rhombohedral AlF<sub>3</sub> (0001)/rhombohedral CaCO<sub>3</sub> (10-14) heterointerface
functional: r2SCAN+rVV10 with HSE06 band edges
valence band lineup (AlF<sub>3</sub> measured from CaCO<sub>3</sub>): -3.73 eV
conduction band lineup (AlF<sub>3</sub> measured from CaCO<sub>3</sub>): -0.118 eV

BiLaO<sub>4</sub>(010) surface (C2/c), outermost layer 2 O, subsurface La
functional: DFT-r2SCAN
γ<sub>surf</sub>: 0.83 J m⁻²

orthorhombic InGaN<sub>2</sub> (010) [wurtzite (10-10)]/hexagonal ZnO (10-10) heterointerface
functional: r2SCAN+rVV10 with HSE06 band edges
valence band lineup (InGaN<sub>2</sub> measured from ZnO): 1.02 eV
conduction band lineup (InGaN<sub>2</sub> measured from ZnO): 0.0939 eV

Ba3Mg7Al2 (R-3m)
functional: DFT-r2SCAN
lightness (L*): 83
a*: -2
yellowness (b*): 1
chroma in the CIE L*a*b* colour space: 2

C14 Al<sub>2</sub>Hf(11-20) surface (P6<sub>3</sub>/mmc)
functional: DFT-r2SCAN
γ<sub>surf</sub>: 1.72 J m⁻²

tetragonal V<sub>5</sub>Si<sub>3</sub> (110)/zircon-type TbVO<sub>4</sub> (100) interface
functional: r2SCAN+rVV10
remark: this method failed a lab check: work of separation
work of separation per unit area: 2.03 J m⁻²

W<sub>3</sub>Ta<sub>2</sub> (P4/mmm)
functional: DFT-r2SCAN
average volume per atom: 16.6 A^3/atom

KSc2F7 (Cmmm), Zn on Sc's site
functional: r2SCAN with HSE06 band edges
remark: further charges may be stable
unpaired-spin count for q = 0: 1
unpaired-spin count for q = -1: 0.00

AuNbTiHf (P4mm)
functional: DFT-r2SCAN
average volume per atom: 18.3 A^3/atom

Zr6AsS4 (P-62m)
functional: DFT-r2SCAN
average volume per atom: 19.6 A^3/atom

PtNi<sub>3</sub>Ce<sub>2</sub>Si<sub>4</sub> (P-4m2)
functional: DFT-r2SCAN
calculated bandgap energy: 0.00 eV

Zn<sub>9</sub>Ni<sub>2</sub>Hf<sub>3</sub> (Immm)
functional: DFT-r2SCAN
real permittivity ε′ at 633 nm: -4.3
imaginary permittivity ε″ at 633 nm: 16

HfFeRuAl (F-43m)
functional: DFT-r2SCAN
average partial charge on hafnium by Bader partitioning: 1.47 e
average partial charge on iron by Bader partitioning: -0.75 e
average partial charge on ruthenium by Bader partitioning: -2.17 e
average partial charge on aluminum by Bader partitioning: 1.45 e

URhNaSe<sub>3</sub> (Cmcm)
functional: DFT-HSE06
calculated bandgap energy: 0.00 eV

AlMgF<sub>5</sub> (Immm)
functional: DFT-HSE06
calculated minimum direct energy gap: 9.35 eV
calculated band gap with SOC: 9.35 eV

CaHgSn (P63/mmc)
functional: DFT-r2SCAN
real permittivity ε′ at 633 nm: -2.1
imaginary permittivity ε″ at 633 nm: 34

SrZnNiP<sub>2</sub>O<sub>8</sub> (P-1)
functional: r2SCAN+U
per-axis rms displacement of Sr atoms from equilibrium at 0 K: 0.042 Å
per-axis rms displacement of Zn atoms from equilibrium at 0 K: 0.044 Å
per-axis rms displacement of Ni atoms from equilibrium at 0 K: 0.040 Å
per-axis rms displacement of P atoms from equilibrium at 0 K: 0.040 Å
per-axis rms displacement of O atoms from equilibrium at 0 K: 0.057 Å

NdTlP<sub>2</sub>S<sub>7</sub>(110) surface (P2<sub>1</sub>/c), outermost layer S, subsurface TlS, from the bulk band edges
functional: DFT-HSE06
remark: 4f levels left out
E<sub>vac</sub> − E<sub>CBM</sub>: 3.38 eV

AuMnTe<sub>4</sub> (C2/m)
functional: r2SCAN + spin-orbit coupling
magnetization due to electron spin: 0.26 T

ZnCu<sub>8</sub>Ge<sub>2</sub> (Immm)
functional: DFT-r2SCAN
E<sub>f</sub>: 0.03 eV per atom

MgF<sub>2</sub> (magnesium fluoride) (P2/m)
functional: r2SCAN+rVV10
crystal density: 3.10 g/cm^3
formation energy with respect to competing phases: 106 meV per atom
cohesive energy of the solid: 4.96 eV per atom
lab value: MgF2 (P42/mnm): cohesive energy 4.91 eV per atom (heats of formation); MgF2 (sellaite, P42/mnm): density 3.148 g/cm³ (artificial material)

InSe<sub>3</sub> (P1), Br-for-Se substitution (Br<sub>Se</sub>), 1a position (0.56, 0.9, 0.86), optimal growth conditions for forming this defect
functional: r2SCAN+rVV10 with HSE06 band edges
defect formation energy ΔH<sub>D</sub>,q (q = +1, E<sub>F</sub> = E<sub>V</sub>): 0.49 eV
defect formation energy ΔH<sub>D</sub>,q (q = 0, E<sub>F</sub> = E<sub>V</sub>): 1.59 eV
defect formation energy ΔH<sub>D</sub>,q (q = -1, E<sub>F</sub> = E<sub>V</sub>): 2.37 eV

InGa3Al4I16 (P2)
functional: HSEsol
calculated minimum direct energy gap: 3.59 eV
crystal density: 4.34 g/cm^3
formation energy with respect to competing phases: 2 meV per atom

C<sub>20</sub>H<sub>20</sub>CoN<sub>2</sub>O<sub>8</sub> (P-1)
functional: DFT-HSE06
calculated minimum direct energy gap: 2.65 eV

In<sub>3</sub>Hf<sub>2</sub>Mg (Cmmm)
functional: DFT-r2SCAN
partial DOS of Hf 5d states at E<sub>F</sub> per eV and Hf atom: 0.64
partial DOS of In 5s states at E<sub>F</sub> per eV and In atom: 0.018
partial DOS of In 5p states at E<sub>F</sub> per eV and In atom: 0.17

Mo<sub>4</sub>C<sub>3</sub> (R3m)
functional: DFT-HSE06
calculated bandgap energy: 0.00 eV

Cu<sub>6</sub>NiSc<sub>2</sub> (C2/m)
functional: DFT-r2SCAN
absorption cross section per unit volume of a small sphere in water from 400 to 700 nm: 16 μm²/μm³
absorption cross section per unit volume of a small sphere in water from 700 to 1350 nm: 5.6 μm²/μm³

HfPtS3Se (Pm), sheet, 1 layer
functional: rVV10
cleavage energy E<sub>cl</sub>: 0.41 J m⁻²

CuGeON (Pmc2<sub>1</sub>)
functional: DFT-r2SCAN
elastic stiffness C44: 100 GPa
elastic stiffness C55: 20.2 GPa
elastic stiffness C66: 41.5 GPa

Ga<sub>2</sub>Al<sub>2</sub>SbAs<sub>3</sub> (Pmm2), +0.75% biaxial strain parallel to (001)
functional: MACE-MPA-0+D3(BJ) (machine-learned potential)
lowest optical phonon frequency at Γ (imaginary shown as negative): 57.98 cm-1

La<sub>6</sub>As<sub>2</sub>Te<sub>3</sub>S (C2/m)
functional: r2SCAN+rVV10
lightness (L*): 54
a*: -7
yellowness (b*): -7
chroma in the CIE L*a*b* colour space: 10

VSr<sub>5</sub>N<sub>5</sub> (Pbcm)
functional: DFT-r2SCAN
bulk modulus K: 82 GPa